Calculations on Cd2Sb2O7 (No. 74) with r²SCAN+rVV10 yield a magnetic moment of 0.00 μB per formula unit.

Calculations on BiNbO4 (No. 4) with r²SCAN+D3 yield a total spin moment per formula unit of 0.00 μB.

With HISS, we obtain for YCo2SiAs (No. 107) (remark: another spin order may be lower) a net moment per formula unit of 1.62 μB.

Calculations on ScInF6 (No. 13) with DFT (r2SCAN) yield a total magnetic moment per formula unit of 0.00 μB.

With DFT (r2SCAN), we obtain for Fe3NiP2 (No. 26) a total spin moment per formula unit of 4.09 μB.

With DFT (r2SCAN), we obtain for Sc4MoB4O3 (No. 164) a total magnetic moment of 0.00 μB/formula unit.

Calculations on Co3Fe (No. 187) with RPBE yield a total magnetic moment of 7.30 μB/formula unit.

Calculations on Li10Ca2O7 (No. 164) with DFT (r2SCAN) yield a net moment of 0.00 μB per formula unit.

With DFT (LDA), we obtain for Co3Al2 (No. 123) (remark: another spin order may be lower) a total magnetic moment per formula unit of 1.95 μB.

With DFT (LDA), we obtain for Fe2CoNiGe8 (No. 71) (remark: another spin order may be lower) a magnetic moment of 0.98 μB per formula unit.

Calculations on TaTi2 (No. 227) with DFT-PBEsol (remark: another spin order may be lower) yield a net moment per formula unit of 1.49 μB.

Calculations on PrIrGe (Pnma) with DFT-PBE (remark: 4f moments left out) yield a magnetic moment of 0.00 μB/formula unit.

With DFT (r2SCAN), we obtain for Sc4GeSe3 (No. 221) a net moment of 0.00 μB/formula unit.

With DFT (r2SCAN), we obtain for Ba6PtIn2O (No. 225) a net moment of 1.77 μB per formula unit.

Calculations on Nb2SiO7 (No. 4) with r²SCAN+rVV10 yield a total magnetic moment of 0.00 μB per formula unit.

Calculations on MnAmO3 (No. 62) with r²SCAN+U yield a total spin moment per formula unit of 1.99 μB.

With DFT (r2SCAN), we obtain for Mg3ScN3 (R-3) a net moment per formula unit of 0.00 μB.

Calculations on Mn3CrCo4Ge4 (C2/m) with DFT (r2SCAN) (remark: another spin order may be lower) yield a total spin moment per formula unit of 16.47 μB.

Calculations on LiNiNp2S5 (No. 36) with DFT (r2SCAN) yield a magnetic moment of 5.23 μB/formula unit.

With DFT (r2SCAN), we obtain for K8Ag2MoS8 (C2) a magnetic moment per formula unit of 0.00 μB.

With DFT (r2SCAN), we obtain for Sc9Sb3N8 (No. 164) a net magnetic moment of 0.00 μB per formula unit.

Calculations on Ta6Nb3Te2S3 (No. 11) with r²SCAN+rVV10 yield a magnetic moment per formula unit of 0.00 μB.

Calculations on Bi2Ge2O7 (No. 12) with DFT (r2SCAN) yield a net moment of 0.00 μB per formula unit.

With r²SCAN+rVV10, we obtain for Tl2OsCOBr2F3 (No. 14) a net magnetic moment per formula unit of 0.00 μB.

Calculations on Pd2TlIn (No. 225) with DFT (r2SCAN) yield a magnetic moment of 0.00 μB/formula unit.

With DFT (r2SCAN), we obtain for Ba2PCl (R-3m) a net moment of 0.00 μB per formula unit.

With DFT (r2SCAN), we obtain for TiRuP (No. 189) a magnetic moment of 0.00 μB/formula unit.

With DFT-PBE, we obtain for MgNiMn3O8 (No. 8) a total spin moment of 7.00 μB per formula unit.

With SCAN, we obtain for TaVIr2O8 (No. 71) (remark: another spin order may be lower) a magnetic moment per formula unit of 0.62 μB.

Calculations on Fe6PbSi (No. 166) with WC (remark: another spin order may be lower) yield a net magnetic moment of 11.14 μB/formula unit.

Calculations on LiMg2MnO4 (No. 119) with r²SCAN+U yield a total magnetic moment of 4.0 μB/formula unit.

Calculations on kappa-phase Hf9W4Fe with DFT-PBE yield a total magnetic moment of 0.00 μB per formula unit.